crystal	symmetry	case	method	remark	result
Y3Fe8Al	R3m	-	r2SCAN meta-GGA	-	compression modulus 96 GPa
PGaO2S	P4mm	-	SevenNet-l3i5+D3(BJ) (machine-learned potential)	-	enthalpy of formation -0.83 eV atom⁻¹
monoclinic Sr2AgAu6Ga	C2/m	-	r2SCAN meta-GGA	-	ω_p 4.13 eV; rms Fermi velocity ⟨v_F²⟩^(1/2) 7.05 ×10⁵ m/s; bulk resistivity × electron mean free path 21.1 ×10⁻¹⁶ Ω m²; smallest principal plasma frequency 3.23 eV; maximum plasma frequency 4.70 eV; product of resistivity and electron mean free path along the most favourable axis 16.7 ×10⁻¹⁶ Ω m²
Ba3SrTi4O12	I4mm	(310) surface	HSE06, as a correction to r2SCAN+rVV10	a learned potential puts a cut that couldn't be used 0.13 J/m² lower	surface HSE06 ionization potential 6.51 eV; depth of the HSE06 conduction band minimum below the vacuum level 3.19 eV
K4CuAgSbBi	Cm	+1.5% uniaxial strain along [001], other dimensions held	GW (G0W0@r2SCAN)	-	computed E_g^dir 1.932 eV
CsRbLi2Zn2O4	C222	-2% uniaxial strain along [001]	r2SCAN meta-GGA	-	static ε_r 12.4
LiBaNpTe3	Cmcm	-	HSE06 hybrid DFT	-	computed energy gap 1.40 eV
tetragonal Ti2Ni9Zn	P4/mmm	-	r2SCAN meta-GGA	-	electric field gradient V_zz at Ti 0.12 ×10²¹ V/m²; EFG asymmetry parameter η at the Ti site 0.00; size of the Ti NMR quadrupolar coupling C_Q 0.713 MHz; highest ν_NQR(Ti) 0.153 MHz; electric field gradient V_zz at Zn 0.19 ×10²¹ V/m²; EFG asymmetry parameter η at the Zn site 0.00